{"compound": "SrPt2Al9", "space_group": "P6/mmm", "method": "r²SCAN+rVV10", "conventional cell volume [Å³]": 229.5, "number of atoms in the cell": 12}
{"compound": "HfWN2", "space_group": "P4/mmm", "method": "r2SCAN", "conventional cell volume (4 atoms) [Å³]": 43.26}
{"compound": "Ba4GaGe7", "space_group": "P-6m2", "method": "r2SCAN", "conventional cell volume [Å³]": 336.7, "number of atoms in the cell": 12}
{"compound": "K2NiCl4", "space_group": "P4/mmm", "method": "PET-OMat-S+D3(BJ) (machine-learned potential)", "conventional cell volume [Å³]": 194.6, "number of atoms in the cell": 7}
{"compound": "Li3BiSe4", "space_group": "I-42m", "method": "r²SCAN+D3(BJ)", "conventional cell volume [Å³]": 405.9, "number of formula units Z": 2, "volume per atom [Å³]": 25.37}
{"compound": "BaMg2Sb2", "space_group": "I4/mmm", "method": "r²SCAN+D3(BJ)", "conventional cell volume [Å³]": 302.7, "number of formula units Z": 2, "volume per atom [Å³]": 30.27}
{"compound": "Nb2GeC", "space_group": "P3m1", "method": "PBE", "conventional cell volume [Å³]": 69.77, "number of atoms in the cell": 4}
{"compound": "LiZrPdAl", "space_group": "F-43m", "method": "WC", "conventional cell volume [Å³]": 251.3, "number of atoms in the cell": 16, "volume per atom [Å³]": 15.71}
{"compound": "TiVO4", "space_group": "C222_1", "method": "r2SCAN", "conventional cell volume [Å³]": 267.8, "number of formula units Z": 4}
{"compound": "TaV2Ru3Co3Pt3", "space_group": "P-1", "method": "PET-OMat-S (machine-learned potential)", "conventional cell volume [Å³]": 162.5, "number of atoms in the cell": 12, "volume per atom [Å³]": 13.54}
{"compound": "NaSbTe2", "space_group": "R-3m", "method": "HSE06+D3", "conventional cell volume (hexagonal axes, 12 atoms) [Å³]": 349.7, "volume per atom [Å³]": 29.14}
{"compound": "Sn6GeSi3", "space_group": "R3m", "method": "GFN1-xTB (tight binding)", "conventional cell volume (hexagonal axes) [Å³]": 873.3, "number of atoms in the cell": 30, "volume per atom [Å³]": 29.11}
{"compound": "TiTa2AgZnSn2Ge", "space_group": "Pm", "method": "r2SCAN", "conventional cell volume (80 atoms) [Å³]": 1538, "volume per atom [Å³]": 19.23}
{"compound": "InGaSbAs", "space_group": "R3m", "method": "SevenNet-0 (machine-learned potential)", "conventional cell volume (hexagonal axes) [Å³]": 357.6, "number of atoms in the cell": 12}
{"compound": "AgAuSnO2", "space_group": "C2/c", "method": "MACE-MPA-0 (machine-learned potential)", "conventional cell volume [Å³]": 350.4, "number of atoms in the cell": 20}
{"compound": "Ta3Fe4Os2Al3", "space_group": "I4/mmm", "method": "r2SCAN", "conventional cell volume (24 atoms) [Å³]": 321.8, "volume per atom [Å³]": 13.41}
{"compound": "Ca8CdPd3", "space_group": "P422", "method": "HSE06", "conventional cell volume (Z = 1) [Å³]": 355.9, "volume per atom [Å³]": 29.66}
{"compound": "δ-HfN", "method": "PET-OMat-S (machine-learned potential)", "conventional cell volume (Z = 4) [Å³]": 93.20}
{"compound": "RbLiY2O4", "space_group": "P2/m", "method": "r2SCAN", "conventional cell volume [Å³]": 241.4, "number of atoms in the cell": 16}
{"compound": "In2ZrCl6", "space_group": "P-3m1", "method": "rVV10", "conventional cell volume (Z = 1) [Å³]": 246.0, "volume per atom [Å³]": 27.33}
{"compound": "CdSnO2", "space_group": "P4mm", "method": "LDA", "remark": "doubtful: it relaxed to a cell whose proportions differ from the given one's by over 8%", "conventional cell volume (4 atoms) [Å³]": 63.18}
{"compound": "TaW2Nb", "space_group": "F-43m", "method": "PBE+SOC", "conventional cell volume [Å³]": 270.9, "number of formula units Z": 4, "volume per atom [Å³]": 16.93}
{"compound": "In8N7Sb", "space_group": "Cm", "method": "PBE", "remark": "doubtful: the k-mesh, or the interpolation on it, may be too coarse", "conventional cell volume (32 atoms) [Å³]": 574.7}
{"compound": "InAl3Sb2As2", "space_group": "Amm2", "method": "PBEsol", "conventional cell volume (16 atoms) [Å³]": 435.8}